[r2SCAN] NiCu₄ in I4/m, no. 87: cell volume V = 111.9 Å³, number of atoms in the cell = 10, volume per atom = 11.19 Å³
[MACE-MPA-0 (machine-learned potential)] ZnS in P63mc: cell volume V = 566.1 Å³, number of formula units Z = 14
[r2SCAN+rVV10] Nd5Bi3 in P63/mcm: cell volume V (16 atoms) = 505.4 Å³
[r2SCAN] Pt₂AlSi in P4mm, no. 99: cell volume V (Z = 1) = 58.96 Å³
[PET-MAD-S 1.6 (machine-learned potential)] LaYO3 in Pm-3m: cell volume V = 78.27 Å³, number of atoms in the cell = 5
[r2SCAN+rVV10] Pd2S3 in Pmmn: cell volume V = 212.0 Å³, number of atoms in the cell = 10, volume per atom = 21.20 Å³
[r2SCAN] W₂Co₅Ni in Amm2, no. 38: cell volume V (Z = 2) = 184.2 Å³
[r2SCAN+D3(BJ)] Zr₄SSe₇ in P3m1, no. 156: cell volume V = 302.0 Å³, number of formula units Z = 1
[r2SCAN] CsKCdH₄ in Cmcm, no. 63: cell volume V = 614.6 Å³, number of formula units Z = 4
[PBE] PbCaTi₂O₆ in P4/mmm, no. 123: cell volume V (Z = 1) = 121.1 Å³
[r2SCAN+rVV10] K₂NbBr₄F₂ in C2/m, no. 12: cell volume V (18 atoms) = 480.8 Å³, volume per atom = 26.71 Å³
[MACE-MPA-0 (machine-learned potential)] Al2B4P3N3 in C2: cell volume V = 254.6 Å³, number of formula units Z = 2, volume per atom = 10.61 Å³